We ran VASP (PBE) on a type-B NiSi2 film on Si (Pt first, plane 2 at 1/3 Al occupancy, dopant density 3×10²⁰ cm⁻³) and found that its electron barrier is 0.619 eV, its Fermi level's depth in the slab's own bands is 0.041 eV and its log10 of the p-type contact resistivity is -9.20 Ω cm².